Simulation summary

r2SCAN+rVV10 predicts that tetragonal La₄SnBi₂Te [I4̄m2] has a plasma frequency of 1.45 eV, a rms Fermi velocity of 4.33 ×10⁵ m/s, a resistivity times mean free path of 106 ×10⁻¹⁶ Ω m², a lowest plasma frequency of 1.45 eV, a highest plasma frequency of 1.46 eV and a resistivity times mean free path along best axis of 102 ×10⁻¹⁶ Ω m².

r2SCAN+U gives triclinic Rb₅Np₂Cl₁₂ [P1̄] a plasma frequency of 0.13 eV, a rms Fermi velocity of 0.21 ×10⁵ m/s, a resistivity times mean free path of 709 ×10⁻¹⁶ Ω m², a lowest plasma frequency of 0.03 eV, a highest plasma frequency of 0.19 eV and a resistivity times mean free path along best axis of 353 ×10⁻¹⁶ Ω m².

r²SCAN predicts that tetragonal BaPt₄Ga₄ [P4₂/nmc] has a plasma frequency of 3.89 eV, a rms Fermi velocity of 5.64 ×10⁵ m/s, a resistivity times mean free path of 20.1 ×10⁻¹⁶ Ω m², a lowest plasma frequency of 3.52 eV, a highest plasma frequency of 4.07 eV and a resistivity times mean free path along best axis of 18.6 ×10⁻¹⁶ Ω m².

r²SCAN gives orthorhombic HfIrPt [Cmcm] a plasma frequency of 4.40 eV, a rms Fermi velocity of 4.48 ×10⁵ m/s, a resistivity times mean free path of 12.7 ×10⁻¹⁶ Ω m², a lowest plasma frequency of 3.78 eV, a highest plasma frequency of 4.95 eV and a resistivity times mean free path along best axis of 10.6 ×10⁻¹⁶ Ω m².

r²SCAN gives orthorhombic LaCuGa [Pnma] a plasma frequency of 3.20 eV, a rms Fermi velocity of 3.75 ×10⁵ m/s, a resistivity times mean free path of 19.5 ×10⁻¹⁶ Ω m², a lowest plasma frequency of 2.79 eV, a highest plasma frequency of 3.41 eV and a resistivity times mean free path along best axis of 16.5 ×10⁻¹⁶ Ω m².

r2SCAN+rVV10 predicts that CuMnIn2Te4 [I-42m] has a plasma frequency of 2.14 eV, a rms Fermi velocity of 3.62 ×10⁵ m/s, a resistivity times mean free path of 45.3 ×10⁻¹⁶ Ω m², a lowest plasma frequency of 2.11 eV, a highest plasma frequency of 2.20 eV and a resistivity times mean free path along best axis of 42.9 ×10⁻¹⁶ Ω m².

r²SCAN predicts that tetragonal YNi₂Ga₂ [I4/mmm] has a plasma frequency of 5.84 eV, a rms Fermi velocity of 5.88 ×10⁵ m/s, a resistivity times mean free path of 8.75 ×10⁻¹⁶ Ω m², a lowest plasma frequency of 4.35 eV, a highest plasma frequency of 6.45 eV and a resistivity times mean free path along best axis of 7.10 ×10⁻¹⁶ Ω m².

r²SCAN gives Ca2MgIr2 [Immm] a plasma frequency of 4.12 eV, a rms Fermi velocity of 5.18 ×10⁵ m/s, a resistivity times mean free path of 16.6 ×10⁻¹⁶ Ω m², a lowest plasma frequency of 2.78 eV, a highest plasma frequency of 5.58 eV and a resistivity times mean free path along best axis of 9.99 ×10⁻¹⁶ Ω m².